Calculated properties

monoclinic Fe₃(HPO₄)(H₂PO₄)(OH)₆ (Cm) | r²SCAN+U+rVV10 | magnetic moment per formula unit: 0.00 μB
cubic sodium magnesium arsenide (NaMgAs) (F4̄3m) | r²SCAN | magnetic moment per formula unit: 0.00 μB
Ti3Ni4Ga2 (P-3m1) | r²SCAN | magnetic moment per formula unit: 0.00 μB
tetragonal barium plutonium chloride (Ba₄PuCl₁₀) (I4/m) | r²SCAN+rVV10 | magnetic moment per formula unit: 6.0 μB